formula; symmetry; functional; volume [Å³/atom]
hafnium carbide (Hf2C); P42/mnm; r2SCAN; 16.3
CdZnSi2As4; I-4; r2SCAN+rVV10; 22.4